compound & space group & method & result \\
\hline
Sr$_2$ZrHfO$_6$ & P4mm & GGA-PBEsol & cell volume 139.8 Å³; number of atoms in the cell 10 \\
CsK$_4$ & C2/m & LDA & cell volume V 699.6 Å³; number of formula units Z 2; volume per atom 69.96 Å³ \\
Cd$_3$I$_5$ & C2/m & r2SCANh & unit cell volume (Z = 4) 1286 Å³ \\
rhombohedral chromic bromide & - & rev-vdW-DF2 & unit cell volume (hexagonal axes) 630.5 Å³; number of atoms in the cell 24; volume per atom 26.27 Å³ \\